First-principles data

γ-magnesium orthogermanate by PET-MAD-S 1.6 (machine-learned potential) → cell volume (Z = 8) 561.0 Å³, volume per atom 10.02 Å³
orthorhombic scandium sesquitelluride (Fddd) by r2SCAN → conventional cell volume (80 atoms) 2428 Å³, volume per atom 30.35 Å³
rhombohedral ScInS2 (R-3m) by PBEsol → unit-cell volume (hexagonal axes, Z = 3) 259.3 Å³
CaC2-type cerium dicarbide by MACE-MPA-0 (a learned potential that was trained on PBE), at its own relaxed structure and not DFT's → cell volume (Z = 2) 89.46 Å³
trigonal Ni12GaTe20Cl3 (P-3m1) by vdW-DF-cx → unit cell volume (72 atoms) 1693 Å³, volume per atom 23.52 Å³
trigonal SbGaN2 (P3m1) by SevenNet-l3i5 (machine-learned potential) (remark: doubtful: it relaxed to a cell whose proportions differ from the given one's by over 8%) → cell volume V (Z = 1) 60.39 Å³
orthorhombic CoCu2Al2 (Imm2) by PET-OMat-S (machine-learned potential) → volume of the unit cell 126.8 Å³, number of formula units Z 2
GdPdBi (F-43m) by HSE06+D3 → unit cell volume (12 atoms) 286.3 Å³